According to HSE06, AuSn4Sb(001) surface in #15 (8.8 Å thick layer) has a work function Φ of 4.14 eV.
At the r²SCAN level, CFTSe(101) surface in #121 (Sn termination above Se) shows a work function Φ of 4.44 eV.
At the r²SCAN level, Zr7N8(0001) surface in #164 shows a work function Φ of 2.78 eV.
According to PBEsol, the (10-10) surface of YRhIn in P-62m (19.2 Å film) has a work function Φ of 3.34 eV.
At the r²SCAN level, BaFe2Al9(0001) surface in #191 (6 Al termination above BaFe2Al3) shows a work function Φ of 4.42 eV.
At the r2SCAN+rVV10 level, Hg2GeSiAs4(101) surface in #82 (Hg termination above As and Ge) shows a work function Φ of 4.92 eV.
According to r²SCAN, TbPt2Cu3(11-20) surface in #191 has a work function Φ of 4.19 eV.
According to r²SCAN, Ti6GaN(3-2-12) surface in #148 (2 Ti termination above Ti2GaN) has a work function Φ of 3.66 eV.